First-principles data

At the HSE06 with spin-orbit coupling level, Bi2Te (P-3m1) shows an energy gap Eg from HSE06 with spin-orbit interaction of 0.00 eV and a topological gap (HSE06) of 0.00 eV.
At the r²SCAN level, ZnIn2Sn (P4/mmm) shows a real part of the relative permittivity at 633 nm of -44 and an absorptive part ε2 of the complex permittivity for 633 nm light of 16.
According to r2SCAN+rVV10 with HSE06 band edges, the I4₁md NbAs(001)/P4₃2₁2 SiO₂(001) interface (remark: this method failed a lab check: a barrier's change between two metals on one substrate) has a barrier height ΦBn of 2.95 eV and a barrier height ΦBp of 4.64 eV.
At the r²SCAN level, a dilute W solute in YSi2 (P6/mmm) (remark: it replaces Si; with a chemical potential of 0.0 eV for the replaced atom) shows a heat of solution ΔH_sol from the pure element of 0.82 eV.
At the r2SCAN+rVV10 level, monoclinic Ag₂Te₂S (C2/m) shows a DOS at the Fermi level of 0.38 per eV per atom.
At the r²SCAN level, FeRh4Zn2Si (P4/mmm) shows a bulk modulus of 221 GPa.
According to r²SCAN, triclinic SmKHP₃O₁₀ (P1̄) has a valence-band separation Ev1 − Ev2 of 0.09 eV.
According to M05, Mg2ZrO4 (C2/m) has a calculated Eg of 6.70 eV.
At the r2SCAN+U shifted to the HSE06 gap level, rhombohedral Ca₃Cr₂Se₆O₁₈ (R3̄c) shows an energy at which direct absorption first reaches 1 per micrometre of 4.57 eV, a calculated offset of the absorption onset above the band gap of 0.07 eV, an energy at which direct absorption first reaches 10 per micrometre of 5.78 eV, a 589 nm absorption coefficient due to k-conserving transitions of 0.00 per μm and an ideal solar cell efficiency for a 0.5 μm thick absorber with direct absorption only of 0.0 %.
According to r²SCAN, GdNiGe2 (Cmcm) has a Ni quadrupolar coupling magnitude of 4.25 MHz and a position of the highest-frequency peak in the nickel NQR spectrum of 2.20 MHz.
At the PET-MAD-S 1.6+D3(BJ) (machine-learned potential) level, PSF3 (Pmn21) shows a lowest zone-center optical phonon frequency (negative if imaginary) of 42.89 cm-1.
At the r²SCAN level, orthorhombic IrMgO₄ (Pnc2) (T = 300 K) shows a median MFP of heat-carrying phonons of 76 nm, a thermal-conductivity-weighted median phonon group velocity of 3.2 km/s and a median lifetime of heat-carrying phonons of 21 ps.
At the r²SCAN level, monoclinic RhNi₂Ti₃ (P2/m) shows a resistivity–mean free path product along the worst axis of 15.6 ×10⁻¹⁶ Ω m².
According to r2SCAN+U+rVV10, cubic MnRb₂I₆ (Fm3̄m) has a net magnetic moment μ of 0.34 μB per atom.
According to HSE, a N interstitial in trigonal Ga₃InN₄ (P3m1) has an ε(+1/0) − Ev of 1.47 eV and an Ec − ε(+1/0) of 0.38 eV.
At the r²SCAN level, monoclinic SnKRb₂F₈ (P2/m) shows a saturation magnetic polarisation Js of 0.050 T.